Computed values

Task: estimate the MS0 result for SrAg$_2$SnS$_4$ (strontium silver tin sulfide) [I222].
Answer: unit cell volume 393.9 Å³ and number of formula units Z 2

Q: What does PBEsol give for the Nd-Cu-Ga compound NdCuGa$_3$ [I4mm]?
A: The unit cell volume is 179.6 Å³, the number of atoms in the cell is 10 and the volume per atom is 17.96 Å³.

Q: What does LDA give for ZrGa2In [P4/mmm]?
A: The unit cell volume (Z = 1) is 71.87 Å³.

Task: estimate the rev-vdW-DF2 result for BiTe$_2$ (bismuth telluride) [P$\bar{3}$m1].
Answer: unit cell volume (3 atoms) 101.0 Å³ and volume per atom 33.67 Å³